[r²SCAN] SrYbH2Cl2 (P4mm): occupation n_5d per Yb atom = 1.2, occupied Yb 5d band centre relative to the VBM = -5.43 eV, occupation n_4f per Yb atom = 13.9, occupied Yb 4f band centre relative to the VBM = -0.05 eV, occupation n_1s per H atom = 1.4, occupied H 1s band centre relative to the VBM = -4.61 eV
[r²SCAN] Sc2InS (R-3m): density ρ = 4.71 g/cc, energy relative to competing phases = 23 meV atom⁻¹, crystal binding energy relative to isolated atoms = 4.67 eV per atom, total density of states (TDOS) at EF = 0.50 per eV per atom
[r²SCAN] MgTi2Pd3 (P4/mmm, no. 123): unsigned quadrupole coupling constant (QCC) of Ti = 2.82 MHz, highest zero-field quadrupole resonance frequency of the Ti nuclei = 0.605 MHz
[r²SCAN] ScNi9Al2 (P4/mmm): shear modulus μ = 93.0 GPa, E = 239 GPa, negative ratio of transverse to axial strain = 0.29, density ρ = 7.60 g/cc, B = 187 GPa, universal elastic anisotropy index = 0.96
[r2SCAN+rVV10 with HSE06 band edges] monolayer MoSSe (S side down) on Au(100) (remark: this method failed a lab check: a barrier's change between two contacts, against spectra): φBn = 0.516 eV, φBp = 1.431 eV
[r²SCAN] SnSi3Ge4 (Pm): density ρ = 4.434 g/cc, ⟨dNN⟩ = 2.422 Å, cell parameter a = 5.704 Å, cell length b = 4.024 Å, unit-cell parameter c = 8.051 Å, lattice angle β of the conventional cell = 90.05 °
[r²SCAN] La2ScGe2 (P4/mbm, no. 127): average spin moment ms per Sc site including the moments it induces = 0.57 Bohr magnetons
[r2SCAN+rVV10 and r2SCAN] ordered Mg0.5Cd0.5Te (Pm, no. 6): electron Fröhlich coupling constant = 0.455, electron polaron binding energy = 11 meV, electron polaron mass = 0.16 mₑ, dimensionless Fröhlich hole–phonon coupling constant = 0.895, polaronic binding energy of a hole = 22 meV, effective longitudinal optical phonon frequency = 24 meV
[r²SCAN] La2TiIr4Ga3 (P-4m2, no. 115): PDOS(EF) of lanthanum 5d orbitals per eV per atom of La = 0.56, PDOS(EF) of lanthanum 4f orbitals per eV per atom of La = 0.071, PDOS(EF) of titanium 3d orbitals per eV per atom of Ti = 0.93, PDOS(EF) of iridium 5d orbitals per eV per atom of Ir = 0.33, PDOS(EF) of gallium 4s orbitals per eV per atom of Ga = 0.061, PDOS(EF) of gallium 4p orbitals per eV per atom of Ga = 0.35
[GGA-PBEsol] Cd6S5Se (P31m, no. 157): hole effective mass (harmonic mean over directions) = 0.295 mₑ, Hill shear modulus = 16.89 GPa, Hill-averaged Young's modulus = 46.30 GPa, elastic stiffness c11 = 83.39 GPa, elastic stiffness c12 = 50.85 GPa
[WC] MgZn2CdTe4 (Pm): electron effective mass = 0.09 mₑ
[HSE06] AgPtTeO6 (C2/c, no. 15): max. abs. magnetic moment per Ag atom (within atomic spheres) = 0.53 Bohr magnetons
[r²SCAN] Ba3YIr2O9 (P63/mmc): square root of the per-axis mean-square displacement (MSD) of Ba at 0 K = 0.039 Å, square root of the per-axis mean-square displacement (MSD) of Y at 0 K = 0.033 Å, square root of the per-axis mean-square displacement (MSD) of Ir at 0 K = 0.026 Å, square root of the per-axis mean-square displacement (MSD) of O at 0 K = 0.060 Å
[r²SCAN] SrHfZn4 (P6/mmm): resistivity × MFP, worst axis = 50.9 ×10⁻¹⁶ Ω m²
[r2SCAN + spin-orbit coupling] Zr6MnGe2 (P-62m, no. 189): spin magnetization = 0.15 T
[r²SCAN] LaB2 (P6/mmm, no. 191): E_form = -0.26 eV per atom